compound, space group, theory, result
C26H37ClO6SSi, P1, r2SCAN+rVV10 shifted to the HSE06 gap, "real part of the refractive index at 589 nm with the electric field 32° off the b axis 1.64; refractive index (589 nm, 32° from c) 1.70; n(589 nm) at 57° from the a axis 1.70"
Y3RhPt8, R3m, r2SCAN meta-GGA, electric field gradient Vzz at Rh 4.91 ×10²¹ V/m²; asymmetry parameter of the electric field gradient at Rh 0.00